Calculated properties

Crystal; Space group; Case; Functional; Result
tetragonal La₂Ir₃AgSb₄; #115; -; r²SCAN; N(EF) 0.43 per eV per atom
cubic Zn₄SeS₃; #215; hole carriers; r2SCAN with spin–orbit coupling; "600 K Seebeck coefficient when doped to 1e+18 carriers per cubic centimeter 657 uV/K; 600 K Seebeck coefficient when doped to 1e+19 carriers per cubic centimeter 460 uV/K; 600 K Seebeck coefficient when doped to 1e+20 carriers per cubic centimeter 271 uV/K; 600 K Seebeck coefficient when doped to 1e+21 carriers per cubic centimeter 118 uV/K"
InGaPSb; Pmm2; -; N12; lowest zone-center optical phonon frequency (negative if imaginary) 37.15 cm-1
cubic sodium fluoride (100)/cubic calcium oxide (100) stack; -; -; r2SCAN+rVV10 with HSE06 band edges; "ΔEv (film relative to the substrate) -3.53 eV; ΔEc (film relative to the substrate) -0.00542 eV"
rhombohedral Li₃SiS; #166; (0001) slab; r²SCAN; surface energy 0.3 J/m2
Mn3Co5; Cmmm; -; r²SCAN; "Drude plasma frequency 4.03 eV; Fermi velocity vF (rms) 4.15 ×10⁵ m/s; ρ·λ 15.3 ×10⁻¹⁶ Ω m²; minimum plasma frequency 3.94 eV; largest intraband plasma frequency 4.08 eV; ρλ along the most favorable axis 14.7 ×10⁻¹⁶ Ω m²"
BaAg4Ga2; Cmmm; -; r²SCAN; N(EF) 0.37 per eV per atom
monoclinic RbGaH₂AsO₄F₃; #15; -; r²SCAN; "energy above the ground-state hull 0.0 meV atom⁻¹; atomisation energy per atom 4.08 eV per atom; mass density 3.66 g/cm^3"